When Bi2OsZr3Sc3 in P-62m, hexagonal is calculated with r2SCAN (remark: the magnetic order is undecided), the total magnetic moment is 1.4 μB per formula unit. When Ra6Bi2O11 in P1 is calculated with r2SCAN, the total magnetic moment per formula unit is 0.00 μB. When manganese monosilicide (MnSi) in F-43m, cubic is calculated with optB88-vdW (remark: another spin order may be lower), the net moment per formula unit is 2.33 μB. We ran r2SCAN on Zn2AgTlO4 in I-42m, tetragonal and found that its total magnetic moment per formula unit is 0.00 μB. When Co3Ru in Cmmm, orthorhombic is calculated with RPBE (remark: another spin order may be lower), the net magnetic moment is 5.55 μB per formula unit. When Ru2HgTlO8 in C2/m, monoclinic is calculated with r2SCAN, the total spin moment per formula unit is 0.00 μB. When AlCu2Ti in P4/mmm, tetragonal is calculated with PBEsol+SOC (remark: another spin order may be lower), the magnetic moment per formula unit is 0.65 μB. We ran r2SCAN on InMn4C2As in P-6m2, hexagonal and found that its total magnetic moment is 0.00 μB per formula unit. We ran HSE06 on Sr24P13N35 in Cm, monoclinic and found that its total spin moment is 0.00 μB/formula unit. We ran r2SCAN+rVV10 on MoGeBi in I4/mmm (remark: the magnetic order is undecided) and found that its total magnetic moment is 0.00 μB per formula unit. When Y2Sn3Sb in I41/amd is calculated with r2SCAN+rVV10, the net moment per formula unit is 0.00 μB. We ran r2SCAN on ReBiO4 in Cmcm, orthorhombic and found that its magnetic moment is 0.00 μB per formula unit. When Co3Ag in Pm-3m is calculated with LDA (remark: another spin order may be lower), the total spin moment is 4.95 μB per formula unit. We ran r2SCAN on Na4NiMn3S8 in R-3m and found that its total spin moment is 9.00 μB/formula unit. We ran r2SCAN on Ta2Ti2Sr2NaKN8 in Pm, monoclinic and found that its magnetic moment is 0.00 μB/formula unit. We ran HSE06 on hexagonal lutetium manganite in P6_3cm, hexagonal and found that its magnetic moment is 1.33 μB/formula unit. We ran r2SCAN+rVV10 on NbGaGe in Fdd2 and found that its total magnetic moment is 0.00 μB/formula unit. When Ra2TeSe in R-3m, rhombohedral is calculated with r2SCAN+rVV10, the total magnetic moment per formula unit is 0.00 μB. We ran r2SCAN+rVV10 on In2Zn3N4 in P6_3/mmc, hexagonal and found that its net magnetic moment is 0.00 μB/formula unit. We ran SCAN on Pb2Rh2O7 in Fd-3m and found that its net magnetic moment is 0.00 μB per formula unit. When RbMnI3 in I4/mcm is calculated with r2SCAN, the magnetic moment is 0.00 μB/formula unit. When PbRb4O3 in Pbca, orthorhombic is calculated with r2SCAN+rVV10, the net magnetic moment is 0.00 μB/formula unit. We ran r2SCAN on CuSeS in P2_13, cubic and found that its magnetic moment is 0.00 μB/formula unit. We ran HSEsol on In3AuPd2Ti3Li2 in I-4m2, tetragonal and found that its net moment per formula unit is 0.00 μB. We ran SCAN on PtIrO4 in Cmmm, orthorhombic (remark: other calculations of this phase find no net moment) and found that its net magnetic moment is 1.05 μB/formula unit. We ran r2SCAN on Cu2Lu4O7 in P2_1/m, monoclinic and found that its net magnetic moment is 0.00 μB/formula unit. We ran PBE+D3(BJ) on WVS4 in P-6m2 (remark: another spin order may be lower) and found that its total magnetic moment is 0.74 μB per formula unit. We ran r2SCAN on SrCs5 in Cmmm, orthorhombic and found that its total magnetic moment is 0.22 μB/formula unit. We ran r2SCAN+rVV10 on MgNaP7 in P2_13, cubic and found that its magnetic moment per formula unit is 0.00 μB. When CuIrCoBa in Cm, monoclinic is calculated with HISS (remark: another spin order may be lower), the total magnetic moment per formula unit is 2.65 μB. We ran r2SCAN on ZnZr4Hf3 in P-6m2, hexagonal and found that its total magnetic moment is 0.00 μB/formula unit. When C11H9BN2F4 in P1, triclinic is calculated with r2SCAN+rVV10, the magnetic moment per formula unit is 0.00 μB.